{"compound": "amorphous Si74Al26 oxynitride with 68% N", "method": "r²SCAN with HSE06's shift", "remark": "a learned potential made the glass", "calculated Eg (Tauc) [eV]": 5.052, "index of refraction (n) for 633 nm light": 1.892}
{"compound": "amorphous boron silicon aluminum oxide (Si/(B+Si+Al) = 0.3, Al/(B+Si+Al) = 0.21)", "method": "r²SCAN with HSE06's shift", "remark": "a learned potential made the glass", "calculated Eg (Tauc) [eV]": 7.462, "index of refraction (n) for 633 nm light": 1.475}
{"compound": "amorphous silicon magnesium yttrium oxide (Mg/(Si+Mg+Y) = 0.4, Y/(Si+Mg+Y) = 0.05)", "method": "r²SCAN with HSE06's shift", "remark": "a learned potential made the glass", "calculated Eg (Tauc) [eV]": 6.103, "index of refraction (n) for 633 nm light": 1.602}
{"compound": "amorphous aluminum tantalum lanthanum oxide (Ta/(Al+Ta+La) = 0.33, La/(Al+Ta+La) = 0.2)", "method": "r²SCAN with HSE06's shift", "remark": "a learned potential made the glass", "calculated Eg (Tauc) [eV]": 5.19, "index of refraction (n) for 633 nm light": 1.902}
{"compound": "amorphous SiAlBON (18.8 at.% Si, 10 at.% Al, 8.1 at.% B, 60 at.% O and 3.2 at.% N)", "method": "r²SCAN with HSE06's shift", "remark": "a learned potential made the glass", "calculated Eg (Tauc) [eV]": 6.524, "index of refraction (n) for 633 nm light": 1.526}
{"compound": "amorphous hafnium aluminum oxide (Hf0.88Al0.12O1.94)", "method": "r²SCAN with HSE06's shift", "remark": "a learned potential made the glass", "calculated Eg (Tauc) [eV]": 5.414, "index of refraction (n) for 633 nm light": 2.068}
{"compound": "amorphous HfLaON (30.6 at.% Hf, 8.6 at.% La, 34 at.% O and 26.7 at.% N)", "method": "r²SCAN with HSE06's shift", "remark": "a learned potential made the glass", "calculated Eg (Tauc) [eV]": 3.379, "index of refraction (n) for 633 nm light": 2.385}
{"compound": "amorphous HfScZrON (19.2 at.% Hf, 11.7 at.% Sc, 6.8 at.% Zr, 48 at.% O and 14.3 at.% N)", "method": "r²SCAN with HSE06's shift", "remark": "a learned potential made the glass", "calculated Eg (Tauc) [eV]": 3.737, "index of refraction (n) for 633 nm light": 2.290}
{"compound": "amorphous GeTeSeS (atomic ratio Ge:Te:Se:S = 20:30:20:30)", "method": "r²SCAN with HSE06's shift", "remark": "a learned potential made the glass; this method failed a lab check: Tauc gap, between like materials", "calculated Eg (Tauc) [eV]": 1.11}
{"compound": "amorphous Ta54Hf25Ti6Te15 oxide", "method": "r²SCAN with HSE06's shift", "remark": "a learned potential made the glass", "calculated Eg (Tauc) [eV]": 4.256, "index of refraction (n) for 633 nm light": 2.096}
{"compound": "amorphous zirconium tantalum titanium oxide (Ta/(Zr+Ta+Ti) = 0.37, Ti/(Zr+Ta+Ti) = 0.25)", "method": "r²SCAN with HSE06's shift", "remark": "a learned potential made the glass", "calculated Eg (Tauc) [eV]": 4.396, "index of refraction (n) for 633 nm light": 2.214}
{"compound": "amorphous Se-Ge-As-S (28 at.% Ge, 10 at.% As and 9 at.% S, balance Se)", "method": "r²SCAN with HSE06's shift", "remark": "a learned potential made the glass; this method failed a lab check: Tauc gap, between like materials", "calculated Eg (Tauc) [eV]": 1.634}
{"compound": "amorphous silicon barium oxide (Si0.91Ba0.09O1.91)", "method": "r²SCAN with HSE06's shift", "remark": "a learned potential made the glass", "calculated Eg (Tauc) [eV]": 6.701, "index of refraction (n) for 633 nm light": 1.505}